Calculated properties

Calculations on monoclinic Mn3F8 in C2 with r2SCAN+U yield a unit cell volume (22 atoms) of 319.0 Å³.

With r2SCAN+rVV10, we obtain for triclinic La5Te7 in P-1 a unit cell volume (12 atoms) of 470.8 Å³ and a volume per atom of 39.23 Å³.

Calculations on In2C3N6 in C2/m with r2SCAN yield a unit cell volume of 254.9 Å³ and a number of formula units Z of 2.

Calculations on hexagonal La3TiAs5 in P6_3/mcm with r2SCAN+rVV10 yield a unit cell volume (18 atoms) of 414.7 Å³ and a volume per atom of 23.04 Å³.

With r2SCAN+rVV10, we obtain for 2H-SnS2 a unit cell volume of 68.82 Å³ and a number of formula units Z of 1.

With SevenNet-l3i5 (machine-learned potential), we obtain for Ni2In-type Mg2Sn in P63/mmc a unit cell volume (6 atoms) of 139.0 Å³ and a volume per atom of 23.17 Å³.

Calculations on monoclinic NaLi3B2F10 in C2/m with PET-OMat-S (machine-learned potential) yield a unit cell volume of 364.1 Å³, a number of atoms in the cell of 32 and a volume per atom of 11.38 Å³.

Calculations on beta-HgS in F-43m with r2SCAN yield a unit cell volume (8 atoms) of 209.4 Å³.